In4Al4As5PSb2 in P1 was studied in SevenNet-l3i5+D3(BJ) (machine-learned potential), where its unit cell volume (16 atoms) equals 425.8 Å³.
Zr4Te3SeH4I4 in R3m was studied in rVV10, where its unit cell volume (hexagonal axes) equals 1108 Å³, its number of atoms in the cell equals 48 and its volume per atom equals 23.08 Å³.
Within MACE-MPA-0 (machine-learned potential), cubic NaMgRhH₆ in F-43m is found to have a unit cell volume of 321.1 Å³, a number of atoms in the cell of 36 and a volume per atom of 8.919 Å³.
TiPtZn2 in Fm-3m was studied in LDA, where its unit cell volume (16 atoms) equals 218.4 Å³.